Computed values

r2SCAN+U predicts that PaGeMoO6 (P-31c) has a 4p orbital population per Ge atom (occupied states) of 0.9, a DOS-weighted average of E − E_VBM over occupied Ge 4p states of -5.58 eV, a 4d orbital population per Mo atom (occupied states) of 4.0, a DOS-weighted average of E − E_VBM over occupied Mo 4d states of -2.52 eV, a 2p orbital population per O atom (occupied states) of 4.8 and a DOS-weighted average of E − E_VBM over occupied O 2p states of -3.41 eV.
r2SCAN predicts that Fe2Ni5 (C2/c) has a 3d orbital population per Fe atom (occupied states) of 6.6, a DOS-weighted average of E − EF over occupied Fe 3d states of -3.46 eV, a 3d orbital population per Ni atom (occupied states) of 8.8 and a DOS-weighted average of E − EF over occupied Ni 3d states of -2.43 eV.
r2SCAN gives Ba5Ga5Sn (P-6m2) a 5s orbital population per Sn atom (occupied states) of 1.7, a DOS-weighted average of E − EF over occupied Sn 5s states of -6.41 eV, a 5p orbital population per Sn atom (occupied states) of 4.3 and a DOS-weighted average of E − EF over occupied Sn 5p states of -1.06 eV.
r2SCAN predicts that PdCu4Al2 (I4/mmm) has a 4d orbital population per Pd atom (occupied states) of 9.4, a DOS-weighted average of E − EF over occupied Pd 4d states of -4.26 eV, a 3d orbital population per Cu atom (occupied states) of 9.8, a DOS-weighted average of E − EF over occupied Cu 3d states of -3.33 eV, a 3p orbital population per Al atom (occupied states) of 2.4 and a DOS-weighted average of E − EF over occupied Al 3p states of -4.38 eV.